DFT results

formula, space group, system, method, remark, result
AgAl(SeO4)2, "C2/m, #12", -, DFT-r2SCAN, -, distance to the convex hull 0.0 meV atom⁻¹; E_coh 4.02 eV atom⁻¹; theoretical density 4.49 g/cm^3
Li3SbSe4, "I-42m, #121", -, DFT-HSE06, -, calculated direct band gap 2.50 eV; calculated electronic band gap E_g with SOC included 2.29 eV; calculated lowest direct bandgap including spin-orbit interaction 2.38 eV
ordered InP0.75As0.25, "P3m1, #156", "+2.4% uniaxial strain along [0001], other dimensions held", DFT-r2SCAN, -, lowest zone-center optical phonon frequency (negative if imaginary) 41.70 cm⁻¹
AuCu2AsSe4, "P-42m, #111", -, DFT (LDA), -, mean density of states in a window of roughly ±0.2 eV centred on E_F 0.578 states/eV per atom
ZnPb2I6, "C2/m, #12", -, DFT-HSE06, -, calculated minimum direct band gap 2.999 eV
CaMg2S3, Immm, "(010) surface, 5.4 Å film", HISS, -, calculated minimum direct band gap 4.667 eV
cubic In2O3, -, Hf at the In position adjacent to Zr at the In position (HfIn–ZrIn), DFT-HSE06, -, total spin moment for q = +2 0 μ_B
YZn2Al, "P63/mmc, #194", -, DFT-PBEsol, -, E_f -0.38 eV atom⁻¹
BaAs2, "Pc, #7", "O at the As position (OAs), site 2a at 0.9 0.35 0.71, in the growth that favours it most", r2SCAN+rVV10 with HSE06 band edges, -, E_form at the VBM (q = +1) 1.32 eV; E_form at the VBM (q = -1) 1.77 eV
YCoRu2C, P4/mmm, -, DFT-r2SCAN, -, CIE L* 76; a* coordinate in CIELAB color space 0.00; CIE b* 1; C*_ab 1
Zn3PI3, "Pm, #6", -, DFT-PBEsol, -, "lowest zone-center optical phonon frequency (negative if imaginary) 35.61 cm⁻¹; orientationally averaged electronic relative permittivity ε_r,∞ 6.155; long-wavelength refractive index n_∞ averaged over polarisation directions 2.481"
Cu2ZnMnTe4, "I-42m, #121", -, r2SCAN+rVV10, -, atomic volume 26.7 Å3/atom
melt-quenched amorphous Ti0.62Si0.38O2, -, -, r2SCAN with HSE06's shift, a learned potential made the glass, calculated optical band gap (Tauc) 4.389 eV; RI at 633 nm 1.941
Au3Bi3In2, "Pmmm, #47", -, DFT-HSE06, -, calculated VBM–CBM gap 0.00 eV
Rb2PbSnBi2, "P3m1, #156", -, DFT-HSE06, -, calculated VBM–CBM gap 0.26 eV
Ba2Cu3MgF14, "P-1, #2", -, DFT-r2SCAN, -, V_zz(Mg) 1.21 ×10²¹ V/m²; (V_xx − V_yy)/V_zz at the Mg site 0.71; magnitude of the Mg quadrupole coupling constant 5.82 MHz; highest ν_NQR(Mg) 1.62 MHz